SnGe6 [Imm2], Al substituting for Ge (site 2 of 7), 1 in 24 by GGA-PBEsol (remark: doubtful: it relaxed to a cell whose proportions differ from the given one's by over 8%) -> density of states within about 0.4 eV of the Fermi level 0.141 states/eV per atom
rhombohedral Sr2Pd3Ge [R-3m, No. 166], neutral Pd_Ge, 24-atom cell by SG4 -> density of states within about 0.4 eV of the Fermi level 0.378 states/eV per atom
rhombohedral MoTe2F [R-3m, No. 166] by BLYP (remark: doubtful: the cell's symmetry or starting geometry may have kept it from a lower structure) -> density of states within about 0.4 eV of the Fermi level 0.568 states/eV per atom
TiNi2Cu [P4/mmm], Pt substituting for Ni, 6.25% Pt by GGA-PBEsol -> density of states within about 0.4 eV of the Fermi level 0.525 states/eV per atom
rhombohedral Sc2Ir3Sn2 [R3m, No. 160], neutral Sn_Ir (site 2 of 3), 28-atom cell by HSE12s -> density of states within about 0.4 eV of the Fermi level 0.221 states/eV per atom
L1₂-ordered Pt3Ag by r²SCAN -> density of states within about 0.4 eV of the Fermi level 0.823 states/eV per atom
η2-AlCu, Ni_Cu (site 2 of 3), 1 in 15 by r²SCAN -> density of states within about 0.4 eV of the Fermi level 0.196 states/eV per atom
tetragonal MgZr2Al [P4/mmm, No. 123] by HSE -> density of states within about 0.4 eV of the Fermi level 0.611 states/eV per atom